* CsRb2Ca2F7 in I4/mmm: HSE06 computed direct gap E$_g$^dir 8.34 eV, computed band-gap energy (incl. SOC) 8.26 eV
* triclinic C$_{18}$H$_{20}$CuN$_6$O$_{14}$ in P$\bar{1}$: r2SCAN+rVV10 shifted to the HSE06 gap refractive index extrapolated to infinite wavelength 1.84, electronic dielectric constant 3.38, 589 nm refractive index 1.93, optical anisotropy Δn in the long-wavelength limit 0.560, birefringence value (Δn) at λ = 589 nm 0.703, Abbe value 10
* Si(111)/NbO$_2$(101) interface: r2SCAN+rVV10 minimum interfacial distance 1.70 Å
* thortveitite-type Sc$_2$Ge$_2$O$_7$: a fit to the RPA's screening (on r2SCAN's bands) screening wavenumber 1.41 Å⁻¹
* monoclinic La$_6$SiSb$_2$S$_3$ in C2/m: r2SCAN+rVV10 450 nm reflectance 33 %, 550 nm reflectance 30 %, 633 nm reflectance 29 %, 650 nm reflectance 28 %
* orthorhombic ZnHgBeSe$_3$ in Imm2: HSE06 computed VBM–CBM gap 1.65 eV
* K6MgH8 in Fm-3m: r2SCAN shifted to the HSE06 gap absorption threshold for vertical transitions at α = 10 μm⁻¹ 4.23 eV, direct optical absorption coefficient α at λ = 589 nm 0.00 per μm, limiting efficiency of a 0.5-micrometre-thick solar cell based on the direct absorption spectrum 0.3 %
* rhombohedral ScI$_3$ in R$\bar{3}$, holes: HSE06+SOC Seebeck coefficient at 600 K and a carrier concentration of 1e+18 cm⁻³ 629 μV/K, Seebeck coefficient at 600 K and a carrier concentration of 1e+19 cm⁻³ 431 μV/K, Seebeck coefficient at 600 K and a carrier concentration of 1e+20 cm⁻³ 238 μV/K, Seebeck coefficient at 600 K and a carrier concentration of 1e+21 cm⁻³ 77 μV/K
* β-Sn2P2O7 in P-1: r2SCAN elastic tensor component C$_{44}$ 7.5 GPa, elastic tensor component C$_{55}$ 20.4 GPa, elastic tensor component C$_{66}$ 24.5 GPa, elastic tensor component C$_{14}$ 0.9 GPa, elastic tensor component C$_{15}$ -8.0 GPa, elastic tensor component C$_{16}$ -5.5 GPa
* hexagonal Au$_3$Co$_2$Ti$_3$ in P$\bar{6}$2m, strained +1.12% in shear between [11$\bar{2}$0] and [0001]: MACE-MPA-0 (machine-learned potential) ΔE vs. the undeformed cell 0.288 meV per atom, shear stress τ 0.540 GPa
* xenotime YbPO$_4$: r2SCAN E_above_hull 0.0 meV per atom, cohesion energy 5.88 eV/atom, D$_{calc}$ 6.40 g/cm3
* CuGaTe$_2$(110) with a CuAlTe$_2$(110) overlayer: r2SCAN+rVV10 (remark: this method missed its lab check) conduction band lineup (CuAlTe$_2$ measured from CuGaTe$_2$) 0.73 eV
* TiRu on ZnTe(110): r2SCAN interface energy per unit area 1.39 J m⁻²
* cubic OsTaSb in F$\bar{4}$3m: r2SCAN harmonic average of the effective mass of holes over crystal directions 0.539 m₀
* trigonal Ta$_2$TiC$_3$ in P$\bar{3}$m1, double counting: fixed, bands: r2scan, kelvin: 600: r2SCAN+DMFT at 600 K with a fixed double counting, paramagnetic DMFT spectral gap in the paramagnetic state 0.0 eV, mass renormalisation factor within DMFT 1.03, γ$_{DMFT}$ per f.u. 4.1 mJ/(mol K²), DMFT local moment m$_{loc}$ on long timescales 0.09 Bohr magnetons, DMFT instantaneous local magnetic moment 1.485 Bohr magnetons
* orthorhombic GaRhY in Pnma: r2SCAN color coordinate L* 76, redness (a*) -1, CIELAB b* (+ yellow, − blue) 2, CIELAB chroma C* 2
* orthorhombic V$_2$NbB in Cmcm: r2SCAN first-neighbor distance r(V–B) 2.24 Å, first-neighbor distance r(Nb–B) 2.48 Å
* rhombohedral MnMgS$_2$ in R3m: r2SCAN θ$_{CW}$ -527 K
* tetragonal Pt$_2$MnMgN in P4/mmm: MACE-MPA-0 (machine-learned potential) (remark: not the ground state) elastic modulus C$_{44}$ 46.14 GPa, VRH Poisson's ratio 0.345, v$_L$ (polycrystal) 4.226 km/s, polycrystalline shear wave velocity 2.057 km/s, elastic-constant Debye temperature T$_D$ 286.4 K
* triclinic C$_{10}$H$_{15}$N$_5$O$_2$ in P$\bar{1}$: r2SCAN+rVV10 elastic tensor component C$_{11}$ 22.2 GPa, elastic tensor component C$_{12}$ 6.2 GPa, elastic tensor component C$_{13}$ 11.6 GPa, elastic tensor component C$_{22}$ 24.9 GPa, elastic tensor component C$_{23}$ 7.8 GPa, elastic tensor component C$_{33}$ 21.2 GPa
* ordered chalcopyrite SnZnP$_2$, P-site vacancy (V$_{P}$), optimal growth conditions for forming the defect: r2SCAN with HSE06 band edges formation energy in the +1 charge state with the Fermi level at the valence band maximum 0.97 eV, formation energy in the 0 charge state with the Fermi level at the valence band maximum 1.48 eV, formation energy in the -1 charge state with the Fermi level at the valence band maximum 2.41 eV
* quadruple perovskite Cr$_4$Cu$_3$LaO$_{12}$: r2SCAN+U first-neighbor distance r(Cu–O) 1.88 Å, first-neighbor distance r(Cr–O) 1.97 Å, first-neighbor distance r(La–O) 2.60 Å
* rhombohedral Cr$_7$Ge in R$\bar{3}$m: r2SCAN max. atomic moment 2.82 Bohr magnetons, J$_s$ 0.22 T, absolute DOS spin polarization at E$_F$ 93 %
* FeGa3 in P42/mnm: r2SCAN temperature coefficient of the conduction band edge at 300 K (fixed lattice) -0.22 meV/K, fixed-lattice zero-point renormalisation of the conduction band edge -37 meV, phonon-induced CBM shift at T = 300 K in a fixed cell -84 meV
* monoclinic C$_{10}$H$_6$AgNO$_2$ in C2/c: r2SCAN+rVV10 zz component of the Ag electric-field-gradient tensor in its principal axis system 15.4 ×10²¹ V/m², η$_Q$(Ag) 0.41, zz component of the N electric-field-gradient tensor in its principal axis system -7.54 ×10²¹ V/m², η$_Q$(N) 0.16, magnitude of the N quadrupole coupling constant 3.73 MHz, frequency of the uppermost N NQR line 2.94 MHz
* Ir3B2 in Imma, (011) surface, ending in half a plane of Ir over IrB: r2SCAN E$_{vac}$ − E$_F$ 4.95 eV
* monoclinic ThAg$_2$NaCl$_8$ in P2/m: r2SCAN+rVV10 computed VBM–CBM gap 0.12 eV
* monoclinic Y$_4$N$_2$Se$_2$S in C2/m, holes: HSE06+SOC Seebeck coefficient at 900 K and a carrier concentration of 1e+18 cm⁻³ 694 μV/K, Seebeck coefficient at 900 K and a carrier concentration of 1e+19 cm⁻³ 496 μV/K, Seebeck coefficient at 900 K and a carrier concentration of 1e+20 cm⁻³ 303 μV/K, Seebeck coefficient at 900 K and a carrier concentration of 1e+21 cm⁻³ 144 μV/K
* orthorhombic Pt$_3$AlTa in Cmcm, in the TaAlRu$_3$ lattice: r2SCAN lowest optical phonon frequency at Γ (imaginary shown as negative) 26.59 1/cm
* KYP4O12 in C2/c: r2SCAN vibrational free energy at 50 K 95 meV per atom, vibrational free energy at 100 K 93 meV per atom, vibrational free energy at 200 K 85 meV per atom, vibrational free energy at 298 K 70 meV per atom, vibrational free energy at 600 K -5 meV per atom, vibrational free energy at 1000 K -156 meV per atom
* C3H10Cd2N2Se2 in Cmc21: r2SCAN+rVV10 B$_0$ 24 GPa
* orthorhombic MgCaSrP$_2$ in Cmc2$_1$: r2SCAN+rVV10 rms displacement of Sr along the a axis at 298 K 0.095 Å, root mean square displacement (RMSD) of Sr along the crystallographic b axis at 298 K 0.093 Å, rms vibrational amplitude of strontium in the c direction at 298 K 0.130 Å, rms displacement of Ca along the a axis at 298 K 0.092 Å, root mean square displacement (RMSD) of Ca along the crystallographic b axis at 298 K 0.108 Å, rms vibrational amplitude of calcium in the c direction at 298 K 0.087 Å